Co4Pd3 [I4/mmm, no. 139]
functional: r²SCAN + SOC
spin magnetization: 1.14 T

Cs2CrI2Cl2 [Cmce]
functional: r²SCAN + SOC
spin magnetization: 0.18 T

Hf3Fe2Pd [P4/mmm, no. 123]
functional: r²SCAN + SOC
spin magnetization: 0.18 T

NiIr3 [R-3m]
functional: r²SCAN + SOC
spin magnetization: 0.16 T

MnNi2Ir [P4/mmm]
functional: r²SCAN + SOC
spin magnetization: 1.13 T

Zr3FeCo8 [R3m, no. 160]
functional: r²SCAN + SOC
spin magnetization: 0.92 T

Fe3PdN [Pm-3m, no. 221]
functional: r²SCAN + SOC
spin magnetization: 1.80 T

CrMnAlC [P-3m1, no. 164]
functional: r²SCAN + SOC
spin magnetization: 0.68 T